{"compound": "Bi2FeAlO6", "space_group": "Pmm2, #25", "method": "rev-vdW-DF2", "remark": "not the ground state", "conventional cell volume [Å³]": 127.8, "number of atoms in the cell": 10}
{"compound": "magnesiochromite (MgCr2O4)", "method": "optB88-vdW", "conventional cell volume (56 atoms) [Å³]": 584.6, "volume per atom [Å³]": 10.44}
{"compound": "ordered IrGe0.25Si0.75", "space_group": "R3, #146", "method": "MACE-MPA-0 (machine-learned potential)", "conventional cell volume (hexagonal axes) [Å³]": 325.3, "number of atoms in the cell": 24}
{"compound": "BaSrPdAg", "space_group": "F-43m, #216", "method": "MS-PBEl", "conventional cell volume [Å³]": 484.8, "number of atoms in the cell": 16}
{"compound": "SiP2O7", "space_group": "Pa-3", "method": "revPBE+D3", "conventional cell volume [Å³]": 453.2, "number of formula units Z": 4, "volume per atom [Å³]": 11.33}
{"compound": "Ti4CN3", "space_group": "R-3m, #166", "method": "r2SCAN", "conventional cell volume (hexagonal axes) [Å³]": 231.4, "number of atoms in the cell": 24}
{"compound": "BaPt3", "space_group": "R-3m, #166", "method": "PET-OMat-S (machine-learned potential)", "conventional cell volume (hexagonal axes) [Å³]": 303.9, "number of formula units Z": 3}
{"compound": "NiRhAl2", "space_group": "P4/mmm, #123", "method": "BLYP", "conventional cell volume (4 atoms) [Å³]": 53.29}
{"compound": "HfGeSi2O8", "space_group": "I-4m2, #119", "method": "PBE", "conventional cell volume (Z = 2) [Å³]": 252.1}
{"compound": "stannite Cu2ZnGeS4", "method": "r2SCAN+rVV10", "conventional cell volume [Å³]": 292.8, "number of formula units Z": 2}
{"compound": "Ga2PAs", "space_group": "F-43m, #216", "method": "PBEsol", "conventional cell volume [Å³]": 1366, "number of formula units Z": 16}
{"compound": "Mo3Rh", "space_group": "Pm-3n, #223", "method": "r2SCAN", "conventional cell volume (Z = 2) [Å³]": 121.6}